LuPdZn (P-62m) by r2SCAN -> Zn NQCC (absolute value) 2.78 MHz, highest nuclear quadrupole resonance frequency of zinc 0.749 MHz
CaNiCN (P4/nmm) by r2SCAN -> N NQCC (absolute value) 0.299 MHz, highest nuclear quadrupole resonance frequency of nitrogen 0.224 MHz
Ba6ZnIn (I4/mmm) by r2SCAN -> In NQCC (absolute value) 34.0 MHz, highest nuclear quadrupole resonance frequency of indium 5.67 MHz
BaNiUS4 (P-1) by r2SCAN -> Ni NQCC (absolute value) 21.9 MHz, highest nuclear quadrupole resonance frequency of nickel 11.8 MHz